Calculated properties

Compound & Space group & Theory & Result \\
\hline
Sr2Au3In4Bi & P-4m2 & r2SCAN & imaginary part of the interband dielectric function at 0.5 eV 70; imaginary part of the interband dielectric function at 0.75 eV 68; imaginary part of the interband dielectric function at 1 eV 42; imaginary part of the interband dielectric function at 1.25 eV 28; imaginary part of the interband dielectric function at 1.5 eV 22; imaginary part of the interband dielectric function at 2 eV 16 \\
MoFeP$_2$ & P6$_3$/mmc & r2SCAN & imaginary part of the interband dielectric function at 3 eV 17; imaginary part of the interband dielectric function at 5 eV 13 \\
SrNi$_2$In$_9$ & P6/mmm & r2SCAN & imaginary part of the interband dielectric function at 0.5 eV 95; imaginary part of the interband dielectric function at 0.75 eV 64; imaginary part of the interband dielectric function at 1 eV 63; imaginary part of the interband dielectric function at 1.25 eV 57; imaginary part of the interband dielectric function at 1.5 eV 46; imaginary part of the interband dielectric function at 2 eV 23 \\
Nb$_2$WB$_2$ & P4/mbm & r2SCAN & imaginary part of the interband dielectric function at 3 eV 20; imaginary part of the interband dielectric function at 5 eV 14 \\
CoPd$_6$Zn & P4/mmm & r2SCAN & imaginary part of the interband dielectric function at 3 eV 11; imaginary part of the interband dielectric function at 5 eV 5.4 \\
WCrAl & P3m1 & r2SCAN & imaginary part of the interband dielectric function at 0.5 eV 8.7; imaginary part of the interband dielectric function at 0.75 eV 18; imaginary part of the interband dielectric function at 1 eV 33; imaginary part of the interband dielectric function at 1.25 eV 40; imaginary part of the interband dielectric function at 1.5 eV 39; imaginary part of the interband dielectric function at 2 eV 30 \\
CaCu8Sb4 & I4/m & r2SCAN & imaginary part of the interband dielectric function at 0.5 eV 51; imaginary part of the interband dielectric function at 0.75 eV 25; imaginary part of the interband dielectric function at 1 eV 21; imaginary part of the interband dielectric function at 1.25 eV 18; imaginary part of the interband dielectric function at 1.5 eV 16; imaginary part of the interband dielectric function at 2 eV 20 \\
LaRhPdSbAs & P4/nmm & r2SCAN & imaginary part of the interband dielectric function at 3 eV 10; imaginary part of the interband dielectric function at 5 eV 8.2 \\
SrCuIn$_5$ & P4/mmm & r2SCAN & imaginary part of the interband dielectric function at 3 eV 8.3; imaginary part of the interband dielectric function at 5 eV 3.8 \\
Ir$_4$GeSi$_3$ & Pm & r2SCAN & imaginary part of the interband dielectric function at 0.5 eV 14; imaginary part of the interband dielectric function at 0.75 eV 8.0; imaginary part of the interband dielectric function at 1 eV 8.1; imaginary part of the interband dielectric function at 1.25 eV 7.5; imaginary part of the interband dielectric function at 1.5 eV 7.5; imaginary part of the interband dielectric function at 2 eV 7.9 \\
Zr$_2$Pd$_9$In & P4/mmm & r2SCAN & imaginary part of the interband dielectric function at 3 eV 15; imaginary part of the interband dielectric function at 5 eV 7.8 \\
CaNi$_{12}$B$_6$ & R$\bar{3}$m & r2SCAN & imaginary part of the interband dielectric function at 0.5 eV 81; imaginary part of the interband dielectric function at 0.75 eV 51; imaginary part of the interband dielectric function at 1 eV 46; imaginary part of the interband dielectric function at 1.25 eV 27; imaginary part of the interband dielectric function at 1.5 eV 25; imaginary part of the interband dielectric function at 2 eV 18 \\
ScRh$_2$Si$_3$ & I4/mmm & r2SCAN & imaginary part of the interband dielectric function at 0.5 eV 48; imaginary part of the interband dielectric function at 0.75 eV 38; imaginary part of the interband dielectric function at 1 eV 45; imaginary part of the interband dielectric function at 1.25 eV 34; imaginary part of the interband dielectric function at 1.5 eV 22; imaginary part of the interband dielectric function at 2 eV 13 \\
LaCu$_2$AlSi & P4/nmm & r2SCAN & imaginary part of the interband dielectric function at 0.5 eV 51; imaginary part of the interband dielectric function at 0.75 eV 31; imaginary part of the interband dielectric function at 1 eV 21; imaginary part of the interband dielectric function at 1.25 eV 16; imaginary part of the interband dielectric function at 1.5 eV 12; imaginary part of the interband dielectric function at 2 eV 15 \\
LuTc$_4$Ge$_2$ & Cmmm & r2SCAN & imaginary part of the interband dielectric function at 0.5 eV 54; imaginary part of the interband dielectric function at 0.75 eV 38; imaginary part of the interband dielectric function at 1 eV 15; imaginary part of the interband dielectric function at 1.25 eV 16; imaginary part of the interband dielectric function at 1.5 eV 23; imaginary part of the interband dielectric function at 2 eV 19 \\
Ag3In & I4/mmm & r2SCAN & imaginary part of the interband dielectric function at 0.5 eV 77; imaginary part of the interband dielectric function at 0.75 eV 27; imaginary part of the interband dielectric function at 1 eV 15; imaginary part of the interband dielectric function at 1.25 eV 14; imaginary part of the interband dielectric function at 1.5 eV 9.9; imaginary part of the interband dielectric function at 2 eV 8.4 \\